Computed values

Na3InCl6 [P-31c, No. 163]; r²SCAN+rVV10 shifted to the HSE06 gap; threshold energy for direct absorption of 1 per micrometer 5.44 eV; calculated absorption onset relative to the band gap 0.05 eV; threshold energy for direct absorption of 10 per micrometer 5.66 eV; direct optical absorption coefficient α at λ = 589 nm 0.00 per μm; ideal PCE at 0.5 μm absorber thickness (direct transitions only) 0.0 %
Be2CuGaTe4 [I-42m, No. 121]; r2SCAN meta-GGA; softest optical mode frequency at q = 0 (negative if unstable) 78.89 cm⁻¹; ε∞ (isotropic average) 8.675; isotropically averaged refractive index n(λ → ∞) 2.945
AlNbO4 [C2/m, No. 12]; r²SCAN shifted to the HSE06 gap; threshold energy for direct absorption of 1 per micrometer 5.04 eV; calculated absorption onset relative to the band gap 0.53 eV; threshold energy for direct absorption of 10 per micrometer 5.31 eV; direct optical absorption coefficient α at λ = 589 nm 0.00 per μm; ideal PCE at 0.5 μm absorber thickness (direct transitions only) 0.0 %
Li2CuO2 [Immm, No. 71]; HSE06 hybrid DFT; calculated band-gap energy 3.47 eV
Rb2LiVS4 [Fddd, No. 70], for T = 300 K; r²SCAN+rVV10; median mean free path Λ of thermal energy carriers 2.6 nm; median velocity of the phonons responsible for heat conduction 1.5 km/s; median τph (heat carriers) 2.1 ps
Sn2TiTe6 [R-3]; DFT-LDA; DOS near EF (about ±0.2 eV) 0.765 states/eV per atom
Ca4IrSb [C2/c]; r2SCAN meta-GGA; resistivity–mean free path product along the worst axis 80.2 ×10⁻¹⁶ Ω m²; spin polarization of the current 23 %
Ni(111) on a Ti-terminated orthorhombic perovskite-type CaTiO3(010) substrate; r²SCAN+rVV10 with HSE06 band edges; electron Schottky barrier 0.60 eV
LiAlB2O5 [C2/c, No. 15]; r2SCAN meta-GGA; elastic stiffness constant C46 2.3 GPa
LaNi2GaN [Cmcm, No. 63]; r2SCAN meta-GGA; real permittivity ε′ at 633 nm -4.6; imaginary part of the dielectric constant at a wavelength of 633 nm 18
BaErReN4 [P2_1/m, No. 11]; r²SCAN shifted to the HSE06 gap; n(0) 2.36; electronic part of the relative permittivity (εel) 5.58; 589 nm refractive index 2.48; birefringence Δn at long wavelengths 0.133; 589 nm birefringence 0.149; Abbe number (νd) 16
antiperovskite Nd3SnN [Pm-3m, No. 221]; r²SCAN+rVV10; real permittivity ε′ at 633 nm 3.9; imaginary part of the dielectric constant at a wavelength of 633 nm 14
hexagonal NbAu2(10-10)/tetragonal TbPO4(100) interface; r²SCAN+rVV10 (remark: this method failed a lab check: work of separation); work of separation per unit area 1.55 J/m2
MgNi2AsO6 [P1, No. 1]; r²SCAN+U; mean atoms-in-molecules (AIM) basin volume for Mg 4.6 Å³; mean atoms-in-molecules (AIM) basin volume for Ni 8.2 Å³; mean atoms-in-molecules (AIM) basin volume for As 6.0 Å³; mean atoms-in-molecules (AIM) basin volume for O 11.5 Å³
CaFeO(AsO4) [P2_12_12_1, No. 19]; r²SCAN+U; shear modulus 47.4 GPa; elastic modulus (E) 119 GPa; Poisson's ratio σ 0.25; density 4.15 g/cm³; modulus of hydrostatic compression 73.2 GPa; universal elastic anisotropy index 0.45
AuSbS3 [P21/c]; r²SCAN with spin–orbit coupling; r2SCAN Eg w/ SOC 0.92 eV